First-principles data

Al3PdRh2Zr2Hf (space group Amm2) by r2SCAN (remark: metallic, and in good metals electrons carry most of the heat) -> ratio of bulk modulus to shear modulus 2.75, longitudinal elastic wave velocity (vl) 5.38 km s⁻¹, vt 2.66 km s⁻¹, average speed of sound 2.99 km s⁻¹, Debye temperature (ΘD) 344 K, minimal lattice thermal conductivity (k_min) 0.89 W/mK